## Y3Cu2PdIn3 (space group P-62m)
DFT-r2SCAN results
volume of the unit cell: 191.4 Å³
number of atoms in the cell: 9

## Y2HfNiCu2Al3 (space group Amm2)
DFT-PBEsol results
volume of the unit cell (Z = 2): 312.8 Å³
volume per atom: 17.38 Å³

## PtNi2Cu3 (space group Amm2)
DFT-r2SCAN results
volume of the unit cell (12 atoms): 142.8 Å³

## LuOCl (space group P4/nmm)
optB86b-vdW results
volume of the unit cell (Z = 2): 95.58 Å³

## Ba3SiO5 (tribarium silicate) (space group I4/mcm)
MACE-MPA-0 (machine-learned potential) results
volume of the unit cell: 628.8 Å³
number of formula units Z: 4

## GeSiO4 (space group P-42_1m)
rigid-ion Morse (force field) results
volume of the unit cell: 106.6 Å³
number of formula units Z: 2

## Cr2Se3 (chromium sesquiselenide) (space group R-3)
DFT-PBEsol results
volume of the unit cell (hexagonal axes): 551.9 Å³
number of formula units Z: 6

## HfPdCdAl (space group F-43m)
SCAN results
volume of the unit cell: 276.4 Å³
number of atoms in the cell: 16